Computed values

| Compound | Symmetry | System | Functional | Result |
|---|---|---|---|---|
| AgAlGeSe₄ | I4̄ | valence-band holes | r²SCAN + SOC | thermoelectric power at room temperature and a carrier density of 1e+18 cm⁻³ 695 μV K⁻¹; thermoelectric power at room temperature and a carrier density of 1e+19 cm⁻³ 497 μV K⁻¹; thermoelectric power at room temperature and a carrier density of 1e+20 cm⁻³ 305 μV K⁻¹; thermoelectric power at room temperature and a carrier density of 1e+21 cm⁻³ 134 μV K⁻¹ |
| H₁₀O₁₈S₂Zn₇ | P1̄ | - | r²SCAN + SOC | spin splitting ΔEVB 0.00 meV; valence-band linear Rashba/Dresselhaus spin-splitting coefficient 0.00 eV Å; conduction-band spin splitting 0.00 meV; spin-splitting coefficient αCB 0.00 eV Å |
| Cr₃NPt | P4̄m2 | - | OFR2 | V/N 11.8 Å^3/atom |
| FHNiO | R3m | spins parallel | AM05 | magnetic moment 0.50 μB/atom |